{"formula": "orthorhombic In5 Ir2 Sr1", "sg": "Immm", "xc": "r2SCAN", "elastic stiffness constant C11 [GPa]": 81.5, "elastic stiffness constant C12 [GPa]": 63.4, "elastic stiffness constant C13 [GPa]": 46.9, "elastic stiffness constant C22 [GPa]": 125, "elastic stiffness constant C23 [GPa]": 68.7, "elastic stiffness constant C33 [GPa]": 101}
{"formula": "triclinic C₅H₆N₂O₄", "sg": "P-1", "xc": "LDA", "calculated smallest direct gap [eV]": 3.150}
{"formula": "orthorhombic Ir1 Mn3 Ti4", "sg": "Pmmm", "xc": "r2SCAN", "E_form [eV per atom]": -0.39}
{"formula": "orthorhombic Ba2 Cu3 O8 Pb2 Y1", "sg": "P222₁", "xc": "r²SCAN shifted to the HSE06 gap", "calculated onset–gap separation (E_onset − E_gap) [eV]": 0.02, "direct absorption onset at α = 10 μm⁻¹ [eV]": 2.91, "linear absorption coefficient (direct transitions, 589 nm) [per μm]": 1.8, "ideal solar cell efficiency for a 0.5 μm thick absorber with direct absorption only [%]": 17.4}
{"formula": "trigonal As1 Ca1 Mg2 Sb1", "sg": "P3m1", "xc": "evGW0@r²SCAN", "calculated smallest direct gap [eV]": 2.137}
{"formula": "BaRh2P2", "sg": "I4/mmm", "xc": "SCAN", "electronic density of states near the Fermi level (within about 0.4 eV) [states/eV per atom]": 0.637}
{"formula": "monoclinic O4 Ru1 Y1", "sg": "P2₁/c", "xc": "r²SCAN shifted to the HSE06 gap", "static index of refraction (electronic only)": 2.74, "high-frequency relative permittivity": 7.48, "optical constant n at 589 nm": 3.39, "optical anisotropy Δn in the long-wavelength limit": 0.206, "Δn at 589 nm": 0.432, "direct absorption onset at α = 1 μm⁻¹ [eV]": 1.97}
{"formula": "YB₁₂/BAs (001) contact", "xc": "r²SCAN with HSE06 band edges", "remark": "this method failed its lab check", "n-SBH [eV]": 1.40, "p-SBH [eV]": 0.36}
{"formula": "rhombohedral Al7 As6 N1", "sg": "R3", "xc": "r2SCAN", "volume [Å3/atom]": 20.5}
{"formula": "orthorhombic As1 P1 Ru1", "sg": "Pmn2₁", "case": "at 300 K", "xc": "r2SCAN", "median mean free path (MFP) of heat-conducting phonons [nm]": 82, "median speed of heat-carrying phonons [km/s]": 3.5, "κ-weighted median phonon relaxation time [ps]": 22}
{"formula": "SrCa3Ge4", "sg": "Cm", "xc": "HSE06", "calculated band gap [eV]": 0.00}
{"formula": "orthorhombic Ir2 Ti1", "sg": "Cmmm", "xc": "vdW-DF", "E_form [eV per atom]": -0.80}